tetragonal NbZrCrN3 (space group I4mm, tetragonal) was studied in DFT-r2SCAN, where its net magnetic moment equals 0.00 μB/formula unit.
Within DFT-HSE06, monoclinic RhCoNi2Pt2 (space group Cm, monoclinic) (remark: another spin order may be lower) is found to have a net magnetic moment of 5.79 μB/formula unit.
V2CoPt6 (space group Fmmm) was studied in DFT-r2SCAN, where its net magnetic moment equals 0.00 μB/formula unit.
Within r²SCAN+rVV10, Cs3Ni2Ru4As6 (space group Immm) is found to have a net magnetic moment of 0.00 μB/formula unit.
tetragonal Sr2BeN2 (space group I4/mmm, tetragonal) was studied in DFT-r2SCAN, where its net magnetic moment equals 0.00 μB/formula unit.
Within DFT-r2SCAN, Na3UO4 (space group I4/mmm) (remark: other calculations of this phase find no net moment) is found to have a net magnetic moment of 1.00 μB/formula unit.
rhombohedral Ca3MnCl8 (space group R-3m, rhombohedral) was studied in r²SCAN+U+rVV10, where its net magnetic moment equals 0.00 μB/formula unit.
Cu2HgHfTe4 (space group P-42m) was studied in r²SCAN+D3, where its net magnetic moment equals 0.00 μB/formula unit.
tetragonal FeCoNi (space group I4mm, tetragonal) was studied in PBEsol+SOC, where its net magnetic moment equals 4.81 μB/formula unit.
orthorhombic CoGeO3 (space group Fdd2, orthorhombic) was studied in r²SCAN+U (remark: the magnetic order is undecided), where its net magnetic moment equals 3.0 μB/formula unit.
Within vdW-DF-cx, MnFe2PdNi8 (space group P4mm) (remark: another spin order may be lower) is found to have a net magnetic moment of 14.32 μB/formula unit.
Within DFT-r2SCAN, orthorhombic Li2MgSnS4 (space group Pna21, orthorhombic) is found to have a net magnetic moment of 0.00 μB/formula unit.